Simulation summary

crystal; symmetry; system; functional; remark; result
NaBa3TaO6; R-3c; Ta monovacancy (V_Ta); DD-RSH-CAM; further charges may be stable; "(-1/-3) CTL above the VBM 2.96 eV; (-1/-3) CTL below the CBM 3.38 eV; (-3/-4) CTL above the VBM 3.49 eV; (-3/-4) CTL below the CBM 2.85 eV; (-4/-5) CTL above the VBM 3.50 eV; (-4/-5) CTL below the CBM 2.84 eV"
monoclinic HfO2; P2_1/c; Lu-Ca pair (Lu_Hf–Ca_Hf); PBE0; the host may rearrange around Ca_Hf–Lu_Hf(-1); (-1/-3) CTL above the VBM 2.01 eV
corundum (Al2O3); -; C-C pair (C_Al–C_Al); r²SCAN; "the host may rearrange around C_Al–C_Al(0); C_Al–C_Al(0) may not be converged"; "(+2/0) CTL above the VBM 2.02 eV; (0/-2) CTL above the VBM 4.53 eV"
TbErAg2Se4; Cmm2; Tb on Ag's site; HSE; "further charges may be stable; 4f levels left out"; "(+2/+1) CTL above the VBM 1.50 eV; (+2/+1) CTL below the CBM 0.32 eV"
Ag7TaS6; Pc; W replacing Ta (W_Ta); r²SCAN with HSE06 band edges; further charges may be stable; "(+1/0) CTL above the VBM 1.24 eV; (+1/0) CTL below the CBM 0.45 eV"
BaSb2O6; P-31m; O monovacancy (V_O); HSE; further charges may be stable; "(+2/0) CTL above the VBM 2.75 eV; (+2/0) CTL below the CBM 2.08 eV; (0/-1) CTL above the VBM 4.54 eV; (0/-1) CTL below the CBM 0.29 eV; (-1/-2) CTL above the VBM 4.73 eV; (-1/-2) CTL below the CBM 0.10 eV"
stannite Cu2ZnSiTe4; I-42m; Tb on Cu's site; HSE; "further charges may be stable; 4f levels left out"; "(+2/+1) CTL above the VBM 0.53 eV; (+2/+1) CTL below the CBM 0.61 eV; (+1/0) CTL above the VBM 0.54 eV; (+1/0) CTL below the CBM 0.60 eV"
beta-Ga2O3; C2/m; interstitial Ti; DD-RSH-CAM; further charges may be stable; "(+2/+1) CTL above the VBM 5.61 eV; (+2/+1) CTL below the CBM 0.12 eV; (+1/0) CTL above the VBM 5.70 eV; (+1/0) CTL below the CBM 0.03 eV"
Ag2GaAlO4; P-3m1; interstitial H atom (H_i); r²SCAN with HSE06 band edges; further charges may be stable; "(+1/-1) CTL above the VBM 2.30 eV; (+1/-1) CTL below the CBM 0.12 eV"
ZrCuSiAs-type LaZnAsO; -; La antisite on the Zn site (La_Zn); r²SCAN with HSE06 band edges; -; "(+1/0) CTL above the VBM 1.30 eV; (+1/0) CTL below the CBM 0.01 eV"
ordered Hf0.5Zr0.5O2; Pc; O-F pair (O_i–F_O), ordered alloy; PBE0; "the host may rearrange around F_O–O_i(+1); F_O–O_i(-1) has rearranged away from the named sites"; (+1/-1) CTL above the VBM 2.27 eV
chalcopyrite-type ZnGeP2; -; Ge monovacancy (V_Ge); r²SCAN with HSE06 band edges; further charges may be stable; "(+2/+1) CTL above the VBM 0.23 eV; (+2/+1) CTL below the CBM 1.66 eV; (+1/0) CTL above the VBM 0.34 eV; (+1/0) CTL below the CBM 1.55 eV; (0/-3) CTL above the VBM 1.66 eV; (0/-3) CTL below the CBM 0.23 eV"
Mg2NbN3; C2/c; Li replacing Mg (Li_Mg); HSE; -; "(0/-1) CTL above the VBM 0.02 eV; (0/-1) CTL below the CBM 2.29 eV"
BaY2Te4; Pnma; Ba self-interstitial (Ba_i); HSE; further charges may be stable; "(+2/+1) CTL above the VBM 1.30 eV; (+2/+1) CTL below the CBM 0.11 eV; (+1/0) CTL above the VBM 1.38 eV; (+1/0) CTL below the CBM 0.03 eV"
In2S3; I4_1/amd; N replacing S (N_S), Wyck. 16h, x/a = 0, y/b = 0.01, z/c = 0.75; r²SCAN with HSE06 band edges; -; "(+3/+2) CTL above the VBM 0.71 eV; (+3/+2) CTL below the CBM 1.16 eV"
BaLu2O4; Pnma; Lu self-interstitial (Lu_i); DD-RSH-CAM; further charges may be stable; "(+3/+2) CTL above the VBM 5.34 eV; (+3/+2) CTL below the CBM 0.72 eV"
alpha-ZnP2; P43212; Zn vacancy; HSE; further charges may be stable; "(+1/0) CTL above the VBM 0.25 eV; (+1/0) CTL below the CBM 1.90 eV; (0/-1) CTL above the VBM 0.65 eV; (0/-1) CTL below the CBM 1.50 eV; (-1/-2) CTL above the VBM 0.94 eV; (-1/-2) CTL below the CBM 1.20 eV"
PtIn6Ge2O9; Fm-3m; In antisite on the Pt site (In_Pt); DD-RSH-CAM; -; "(0/-1) CTL above the VBM 2.09 eV; (0/-1) CTL below the CBM 0.75 eV"
Mg6SeS5; C2/m; F replacing Se (F_Se); HSE; -; "(+1/0) CTL above the VBM 3.43 eV; (+1/0) CTL below the CBM 0.11 eV; (0/-1) CTL above the VBM 3.43 eV; (0/-1) CTL below the CBM 0.11 eV"
Sc2S3; Fddd; S monovacancy (V_S), site multiplicity 16, Wyckoff letter e, coordinates 0.37 0.12 0.12; DD-RSH-CAM; further charges may be stable; "(+2/+1) CTL above the VBM 2.29 eV; (+2/+1) CTL below the CBM 0.08 eV; (+1/0) CTL above the VBM 2.35 eV; (+1/0) CTL below the CBM 0.02 eV"
TlPt2Se3; P-3m1; I replacing Se (I_Se); r²SCAN with HSE06 band edges; further charges may be stable; "(+1/0) CTL above the VBM 0.69 eV; (+1/0) CTL below the CBM 0.30 eV"
Sr2CaP2; Ibam; Eu replacing Ca (Eu_Ca); HSE; -; "(+1/0) CTL above the VBM 0.13 eV; (+1/0) CTL below the CBM 1.83 eV"
Ba4PtTi2O10; Cmce; Al on Ti's site; r²SCAN with HSE06 band edges; -; "(0/-1) CTL above the VBM 0.81 eV; (0/-1) CTL below the CBM 2.90 eV"
BaHf(PO4)2; C2/m; Cl on O's site, site 4i at 0.31 0 0.9; r²SCAN with HSE06 band edges; -; "(+1/-1) CTL above the VBM 4.30 eV; (+1/-1) CTL below the CBM 2.52 eV"
SrMgSi; Pnma; Al replacing Mg (Al_Mg); HSE; -; "(+1/0) CTL above the VBM 0.35 eV; (+1/0) CTL below the CBM 0.00 eV"
monoclinic ZrO2; P21/c; Al on Zr's site; r²SCAN with HSE06 band edges; further charges may be stable; "(0/-1) CTL above the VBM 1.12 eV; (0/-1) CTL below the CBM 4.09 eV"
Sr3Si2As4; C2/c; Si monovacancy (V_Si); HSE; further charges may be stable; "(+2/0) CTL above the VBM 0.92 eV; (+2/0) CTL below the CBM 0.57 eV; (0/-2) CTL above the VBM 1.25 eV; (0/-2) CTL below the CBM 0.25 eV"
AlSiSe3; P-31m; As replacing Se (As_Se); HSE; -; "(+1/0) CTL above the VBM 0.78 eV; (+1/0) CTL below the CBM 1.74 eV; (0/-1) CTL above the VBM 0.95 eV; (0/-1) CTL below the CBM 1.56 eV"
Rb2ZnH4; Pnma; Al on Zn's site; r²SCAN with HSE06 band edges; -; "(+1/0) CTL above the VBM 4.00 eV; (+1/0) CTL below the CBM 1.19 eV; (0/-1) CTL above the VBM 4.41 eV; (0/-1) CTL below the CBM 0.78 eV"
corundum-type In2O3; R-3c; N replacing O (N_O); HSE; -; "(+3/+2) CTL above the VBM 1.09 eV; (+3/+2) CTL below the CBM 1.65 eV; (0/-1) CTL above the VBM 2.16 eV; (0/-1) CTL below the CBM 0.58 eV"
Au2O(SeO3)2; Pba2; S on O's site, site 2a at 0 0 0.69; r²SCAN+rVV10 with HSE06 band edges; further charges may be stable; "(+2/0) CTL above the VBM 0.57 eV; (+2/0) CTL below the CBM 2.43 eV"
CrVO4-type InVO4; -; Ni replacing In (Ni_In); r²SCAN with HSE06 band edges; -; "(+1/0) CTL above the VBM 1.24 eV; (+1/0) CTL below the CBM 3.47 eV; (0/-1) CTL above the VBM 1.81 eV; (0/-1) CTL below the CBM 2.90 eV"